We ran rev-vdW-DF2 on CS2 (P42/mnm) (remark: doubtful) and found that its directional harmonic mean hole mass ⟨1/m_h*⟩⁻¹ is 1.135 m₀.
When As on In's site in ZnInGaO4 (R3m) (in the growth that favours it most) is calculated with r2SCAN with HSE06 band edges, the E_f(q = +2, E_F = E_VBM) is -3.11 eV and the E_f(q = 0, E_F = E_VBM) is 1.79 eV.
We ran DFT (r2SCAN) on Cr3Pt (Pm-3n) (remark: metallic, and in good metals electrons carry most of the heat) and found that its B/G is 1.31, its longitudinal sound velocity is 4.87 km s⁻¹, its transverse elastic wave velocity v_t is 3.00 km s⁻¹, its Debye-averaged speed of sound is 3.31 km s⁻¹, its Debye temperature is 409 K and its κ_ph,min is 1.0 W m⁻¹ K⁻¹.
When C2La4Se (R-3m) is calculated with r2SCAN+rVV10, the net magnetisation M of the isolated layer is 0.69 μB per formula unit, the monolayer thickness between outermost atomic centers is 9.83 Å, the monolayer strain on release from the crystal is 0.0 %, the interlayer distance in the bulk crystal is 14.04 Å and the shortest interlayer contact distance d_min is 4.73 Å.
We ran r2SCAN+rVV10 on MnRh3Sb4 (P2/m) and found that its maximum local magnetic moment is 4.06 Bohr magnetons, its J_s is 0.00 T, its magnitude of the spin polarization at the Fermi level is 0.00 % and its energy gain of the FM state over the most stable alternative spin configuration is -35.5 meV per magnetic atom.
When GaLaZn (P63/mmc) is calculated with hybrid DFT (HSE06), the ΔH_f is -0.61 eV atom⁻¹.
We ran hybrid DFT (HSE06) on electrons trapped by the film itself in a-Hf2Si2N2O5 (avg. over sites) (remark: this method missed its lab check in oxides; a learned potential made the glass) and found that its vertical (Franck–Condon) -1 → 0 transition level above the VBM is 2.70 eV, its E_C − E_t, vertical transition -1 → 0 is 1.68 eV, its vertical (Franck–Condon) -2 → -1 transition level above the VBM is 2.88 eV and its E_C − E_t, vertical transition -2 → -1 is 1.51 eV.
We ran DFT (PBEsol) on Sr4NiZn3 (Pmm2) and found that its volume is 28.6 Å³ per atom.